Compound	Space group	Theory	Formation energy with SOC [eV/atom]	D(E_F) with spin-orbit interaction [per eV per atom]
Ba2PdCmO6	Fm-3m	DFT-r2SCAN	-2.384	0.29